First-principles data

1. Li3MoO3F3 (space group No. 146): HSE06 volume of the conventional unit cell (hexagonal axes, 30 atoms) 308.8 Å³
2. cubic Laves phase SrRh2: PBE volume of the conventional unit cell 470.2 Å³, number of atoms in the cell 24
3. Li2PTaO6 (space group No. 146): PBE volume of the conventional unit cell (hexagonal axes) 299.4 Å³, number of atoms in the cell 30
4. HfMo5 (space group P4/mmm): PET-MAD-S 1.6 (machine-learned potential) volume of the conventional unit cell (6 atoms) 99.30 Å³
5. CsSe4S5 (space group P1): r2SCAN+rVV10 volume of the conventional unit cell (Z = 2) 631.0 Å³, volume per atom 31.55 Å³
6. In2Ga6Se5S3 (space group No. 156): PBE+D3(BJ) volume of the conventional unit cell (16 atoms) 389.6 Å³
7. Ti6O (space group No. 65): r²SCAN volume of the conventional unit cell 210.1 Å³, number of atoms in the cell 14
8. ZrNbN2 (space group No. 51): HSE06 volume of the conventional unit cell (8 atoms) 89.02 Å³